DFT results

formula & space group & method & remark & energy relative to the P42/mnm phase [meV per atom] \\
\hline
CO2 & Pbcn & DFT-r2SCAN & doubtful: it includes the strain energy of another functional's geometry & 4.07 \\